Calculated properties

C1 N3 Ru1 Ti3 [R3m, no. 160]; PBEsol; unit cell volume (hexagonal axes): 231.8 Å³; number of formula units Z: 3
Ag2 S4 Sn1 Sr1 [I222, no. 23]; HSE06; unit cell volume (Z = 2): 389.0 Å³
Ir1 Ni1 Si2 [Pmc2$_{1}$, no. 26]; MACE-MPA-0 (machine-learned potential); unit cell volume (Z = 2): 106.4 Å³
C1 Hf1 Nb1 S1 [P$\bar{6}$m2, no. 187]; PBEsol; unit cell volume: 110.9 Å³; number of formula units Z: 2
SnGe2Si5 [Pmm2]; PBEsol; unit cell volume (8 atoms): 178.0 Å³
Al1 Mg1 Y1 [Imma, no. 74]; OFR2; unit cell volume (12 atoms): 266.0 Å³
Ba2InGa3O8 [R-3m]; PBEsol; unit cell volume (hexagonal axes, 42 atoms): 586.4 Å³
Be5Fe2Al4 [C2/m]; PBE; unit cell volume: 249.1 Å³; number of formula units Z: 2
Cs3VSe4 [Pnma]; r2SCAN+rVV10; unit cell volume: 1183 Å³; number of atoms in the cell: 32
ordered In$_{0.5}$Al$_{0.5}$Sb$_{0.5}$As$_{0.5}$ [Pmm2, no. 25]; PBE; unit cell volume (4 atoms): 118.6 Å³; volume per atom: 29.66 Å³
Pt1 S2 Se2 W1 [P2/m, no. 10]; rVV10; unit cell volume: 128.0 Å³; number of formula units Z: 1
Ag2B [P63/mmc]; PET-OMat-S (machine-learned potential); unit cell volume (Z = 2): 86.67 Å³
Cr3Pt5 [P4/mmm]; r2SCAN; unit cell volume: 118.4 Å³; number of formula units Z: 1; volume per atom: 14.80 Å³
TlAlCl$_{4}$ (thallium(I) tetrachloroaluminate) [I4$_{1}$/a, no. 88]; r2SCAN; unit cell volume: 708.5 Å³; number of formula units Z: 4; volume per atom: 29.52 Å³
Ag1 Bi2 Te4 [C2/m, no. 12]; r2SCAN+rVV10; unit cell volume: 1768 Å³; number of formula units Z: 8
Ge1 H1 Sc1 Sr1 [P$\bar{6}$m2, no. 187]; LDA; unit cell volume (Z = 1): 78.08 Å³; volume per atom: 19.52 Å³
Mo1 Pt1 [Pmma, no. 51]; r2SCAN-L; unit cell volume (Z = 2): 61.56 Å³
O5 Sc2 Ti1 [Cmc2$_{1}$, no. 36]; r2SCAN+U; unit cell volume: 400.0 Å³; number of formula units Z: 4
As1 Co1 Mg1 [Pnma, no. 62]; MACE-MPA-0 (machine-learned potential); unit cell volume (Z = 4): 178.6 Å³; volume per atom: 14.88 Å³
Sc2FeSn4Ge2 [I4/mmm]; HSE06; unit cell volume (18 atoms): 378.3 Å³; volume per atom: 21.02 Å³
Dy1 Ge2 Pd2 [I4/mmm, no. 139]; r2SCAN; unit cell volume: 180.9 Å³; number of formula units Z: 2; volume per atom: 18.09 Å³
Br2 Ce1 O2 Y1 [P4mm, no. 99]; r2SCAN+rVV10; unit cell volume (6 atoms): 123.1 Å³; volume per atom: 20.52 Å³
Co2 Fe4 Mn1 Pd1 [I4/mmm, no. 139]; HSEsol; unit cell volume (16 atoms): 199.9 Å³
Cu2SnS3 [Cc]; r2SCAN; unit cell volume: 479.5 Å³; number of formula units Z: 4; volume per atom: 19.98 Å³